| Formula | Space group | Method | Result |
|---|---|---|---|
| Zr2CN | R-3m | PBE | total magnetic moment per formula unit 0.00 μB |
| CsAlSb4 | Pnma | r2SCAN+rVV10 | magnetic moment per formula unit 0.00 μB |
| Rb3Sb2Br9 | P-3m1 | r2SCAN | total magnetic moment 0.00 μB/formula unit |
| Mg6Zn3Ga | P6_3mc | revTPSS | net magnetic moment per f.u. 0.00 μB |